Computed values

Within AMSET without the carriers' screening of phonons (r²SCAN's bands fitted to HSE06's, with spin-orbit coupling), zinc-blende BePo [F-43m, #216] (temperature: 600, bands: hse06, carriers: electrons, doping: 19) is found to have a thermoelectric power from AMSET for 10¹⁹ electrons/cm³ at 600 K of -375 uV/K, a (S²σ)_max (n-type, T = 600 K, AMSET) of 36.5 μW/(cm K²), a maximum n-type power factor along the best axis at 600 K (AMSET) of 36.5 μW/(cm K²), an AMSET n-type PF_best/PF_worst at 600 K and the optimal doping for the best axis of 1.0 and a peak dimensionless figure of merit for electron carriers at 600 K with an assumed phonon thermal conductivity κph of 1.19.